DFT results

| Crystal | Symmetry | Case | Functional | Remark | Result |
|---|---|---|---|---|---|
| Hf2SnS6 | C2/m | - | rVV10 | - | effective mass of electrons 0.55 m_e |
| ThGe | P63/mmc | - | DFT (r2SCAN) | - | B_0 91 GPa |
| Mg2ZrPd | F-43m | - | DFT (r2SCAN) | metallic, and in good metals electrons carry most of the heat | B/G 2.11; v_l 5.19 km/s; speed of sound (transverse waves) 2.80 km/s; mean sound velocity v_m 3.12 km/s; Debye temperature T_D 351 K; minimum lattice thermal conductivity 0.86 W m-1 K-1 |
| ScMg2Ga3 | P4/mmm | - | DFT (r2SCAN) | - | N_3d(E_F) of Sc in states/(eV·Sc atom) 0.69; N_4s(E_F) of Ga in states/(eV·Ga atom) 0.079; N_4p(E_F) of Ga in states/(eV·Ga atom) 0.33 |
| Rh2O3(II)-type Al2O3 | - | T/K = 600 | DFT (r2SCAN) | - | intragrain lattice thermal conductivity along a for a grain size of 100 nm 7.8 W m-1 K-1; b-axis κ_ph within one 100 nm crystallite 9.1 W m-1 K-1; lattice thermal conductivity κ_L of an individual 100 nm crystallite along the c axis 8.1 W m-1 K-1 |
| TiTaCrRh | P4mm | - | DFT (r2SCAN) | - | Ti 3d orbital occupancy per atom 2.8; centroid of the occupied Ti 3d PDOS (E_F = 0) -2.04 eV; Ta 5d orbital occupancy per atom 3.9; centroid of the occupied Ta 5d PDOS (E_F = 0) -2.84 eV; Cr 3d orbital occupancy per atom 5.3; centroid of the occupied Cr 3d PDOS (E_F = 0) -1.50 eV |
| Ba3Sc4O9 | R-3m | (0001)-oriented surface, Sc-terminated, with 3 O beneath, from the bulk band edges | hybrid DFT (HSE06) | - | valence band maximum below the vacuum level 2.79 eV |
| CsAs2Se3 | Pnma | Sb on Se's site, site 4c at 0.09 0.25 0.59 | r2SCAN+rVV10 with HSE06 band edges | - | ZPL energy for electron capture by the 0 charge state 1.23 eV; Franck–Condon relaxation energy on electron trapping by the 0 charge state 0.27 eV; mean phonon energy of the q → q − 1 electron-capture transition with q = 0 18 meV; S (Huang–Rhys, lower bound) for e⁻ capture at q = 0 15.0; classical ΔE_b for nonradiative electron capture at charge 0 0.84 eV; peak photon energy emitted if electron capture by the 0 charge state is radiative 0.96 eV |
| Nb2Mo3 | R-3m | under an applied pressure of 4 GPa | hybrid DFT (HSE06) | - | calculated band gap E_g 0.00 eV |
| YHf2P3 | P-3m1 | - | DFT (r2SCAN) | - | spectral reflectance R(λ) at 450 nm 34 %; spectral reflectance R(λ) at 550 nm 29 %; spectral reflectance R(λ) at 633 nm 30 %; spectral reflectance R(λ) at 650 nm 33 % |
| La2Co3IrSi4 | P-4m2 | - | DFT (r2SCAN) | - | B_0 125 GPa |
| glassy aluminum lanthanum yttrium oxide (La/(Al+La+Y) = 0.18, Y/(Al+La+Y) = 0.18) | - | - | r2SCAN+rVV10 | a learned potential made the glass | vibrational specific heat (harmonic, T = 100 K) 0.200 J/g·K; vibrational specific heat (harmonic, T = 150 K) 0.313 J/g·K; vibrational specific heat (harmonic, T = 200 K) 0.407 J/g·K; vibrational specific heat (harmonic, T = 250 K) 0.480 J/g·K; vibrational specific heat (harmonic, T = 300 K) 0.537 J/g·K; vibrational specific heat (harmonic, T = 400 K) 0.612 J/g·K |
| PuSe2I2 | P-1 | - | r2SCAN+rVV10 | - | Pu-projected spin moment magnitude from a calculation with spin-orbit coupling 4.13 Bohr magnetons |
| green phase BaY2CuO5 | - | (1 0 0)-oriented surface, YO2-terminated, with BaO beneath, from the bulk band edges | hybrid DFT (HSE06) | - | E_vac − E_CBM 1.29 eV |
| YZr2Fe9 | R-3m | - | DFT (r2SCAN) | - | electric field gradient (EFG) V_zz at yttrium nuclei 5.03 ×10²¹ V/m²; EFG asymmetry (Y) 0.00; electric field gradient (EFG) V_zz at zirconium nuclei 1.51 ×10²¹ V/m²; EFG asymmetry (Zr) 0.00; magnitude of the Zr quadrupole coupling constant 6.43 MHz; highest-frequency Zr NQR line 1.93 MHz |
| Ag5In6 | C2/m | - | DFT (r2SCAN) | - | ρλ product along the least favorable axis 14.9 ×10⁻¹⁶ Ω m² |